Q: What does HSE06 give for the ordered HgSn₀.₅Si₀.₅P₂ (001) surface (I4̄) (half a plane of P termination above HgSn, from the bulk band edges)?
A: The surface electron affinity is 4.27 eV.

Q: What does r²SCAN+rVV10 give for the (01-111) surface of beta-As2Te3 (R-3m) (ending in Te over As, from the bulk band edges)?
A: The surface electron affinity is 4.51 eV.

Q: What does HSE06 give for the MnIn₂SnO₆ (112̄0) surface (R3) (O termination above O, O and MnIn₂Sn, from the bulk band edges)?
A: The surface electron affinity is 5.18 eV.

Q: What does HSE06 give for the (20-1) surface of Cs2GeSe3 (C2/m) (ending in Cs over Se, from the bulk band edges)?
A: The surface electron affinity is 1.17 eV.

Q: What does HSE06 give for the potassium hydrogen cyanamide (001) surface (P2₁2₁2₁) (H termination above CNH, from the bulk band edges)?
A: The surface electron affinity is 0.20 eV.

Task: estimate the HSE06 result for the (100) surface of SnGeF6 (Fm-3m) (ending in F over SnGeF4, from the bulk band edges).
Answer: surface electron affinity 3.61 eV

Task: estimate the HSE06 result for the rhombohedral K₂Sn₂O₃ (0001) surface (half a plane of K termination above Sn, from the bulk band edges).
Answer: surface electron affinity 1.02 eV

Q: What does r2SCAN give for the (100) surface of CsCuBr3 (I4/mmm) (3.7 Å film)?
A: The surface electron affinity is 5.78 eV.

Task: estimate the HISS result for the Ti₂RuNiSb₂ (110) surface (I4̄2d) (4.2 Å film).
Answer: surface electron affinity 3.58 eV

Task: estimate the HSE06 result for the ordered Ga₁.₅Al₀.₅O₃ (011̄2) surface (R3̄) (2 O termination above 2 Ga, from the bulk band edges).
Answer: surface electron affinity 3.86 eV

Q: What does HSE06 give for the (100) surface of Sr2ZnBiN (P21/m) (ending in N over 2 Sr, from the bulk band edges)?
A: The surface electron affinity is 1.42 eV.

Q: What does HISS give for the ordered Cd₀.₇₅Hg₀.₂₅Te (112̄0) surface (P3m1) (6.9 Å film)?
A: The surface electron affinity is 3.50 eV.